Computed values

Compound	Symmetry	Method	Unit-cell volume (Z = 2) [Å³]
NpOCl4	I4/m	r²SCAN+rVV10	310.4